Computed values

crystal & symmetry & theory & result \\
\hline
potassium germanide K$_{3}$Ge & P1, No. 1 & DFT-r2SCAN & net magnetic moment per f.u. 0.00 μ_B \\
intermetallic PtAl$_{2}$ & Pnma, No. 62 & DFT-r2SCAN & net moment per formula unit 0.00 μB \\